## Zr3NbS8 (R-3m, No. 166)
r2SCAN+rVV10 results
unit-cell volume (hexagonal axes): 806.4 Å³
number of formula units Z: 3

## KCoSe2 (C2/c, No. 15)
DFT-PBEsol results
remark: not the ground state
cell volume (16 atoms): 382.2 Å³

## AuPd3 (I4/mmm, No. 139)
MACE-MPA-0 (machine-learned potential) results
unit cell volume: 129.3 Å³
number of atoms in the cell: 8

## SiSn (F-43m, No. 216)
PET-MAD-S 1.6 (machine-learned potential) results
volume of the conventional unit cell (8 atoms): 219.2 Å³
volume per atom: 27.40 Å³

## K2O (dipotassium oxide) (Pnma, No. 62)
MACE-MPA-0 (machine-learned potential) results
unit cell volume: 261.3 Å³
number of formula units Z: 4

## BaPdAg2In4 (R-3m, No. 166)
DFT-r2SCAN results
unit cell volume (hexagonal axes, 24 atoms): 591.3 Å³
volume per atom: 24.64 Å³

## Li5Cu12Al12 (I-43m, No. 217)
DFT-r2SCAN results
unit cell volume (58 atoms): 783.0 Å³

## Mg2Ge (magnesium germanide) (Pnma, No. 62)
DFT (LDA) results
unit-cell volume (12 atoms): 233.9 Å³
volume per atom: 19.50 Å³

## InSiCN (P3m1, No. 156)
DFT-HSE06 results
unit cell volume (Z = 1): 50.06 Å³

## V2PdC (R-3m)
DFT-r2SCAN results
unit cell volume (hexagonal axes): 141.1 Å³
number of formula units Z: 3

## K2ZnZrO4 (F-43m, No. 216)
DFT (LDA) results
cell volume V: 673.9 Å³
number of atoms in the cell: 32
volume per atom: 21.06 Å³

## Sc4TiN4 (I4/m, No. 87)
DFT-r2SCAN results
unit-cell volume (Z = 2): 221.5 Å³

## CuAlSi2N4 (I-4)
DFT-r2SCAN results
unit cell volume (16 atoms): 156.8 Å³

## BaCaO4 (Cmmm, No. 65)
SevenNet-0 (machine-learned potential) results
volume of the unit cell: 181.8 Å³
number of atoms in the cell: 12

## TiCoAl2 (R3m, No. 160)
PET-OMat-S (machine-learned potential) results
volume of the conventional unit cell (hexagonal axes, 12 atoms): 175.9 Å³

## C38H36 (P-1, No. 2)
r2SCAN+rVV10 results
conventional cell volume: 666.0 Å³
number of formula units Z: 1